DFT results

Task: estimate the r2SCAN meta-GGA result for MoCoB (Pnma).
Answer: phonon cutoff energy 78 meV

Q: What does r2SCAN meta-GGA give for Ti₄AlCN₂ (No. 194)?
A: The phonon cutoff energy is 87 meV.

Task: estimate the r2SCAN meta-GGA result for full-Heusler Ni₂ZrSn.
Answer: phonon cutoff energy 27 meV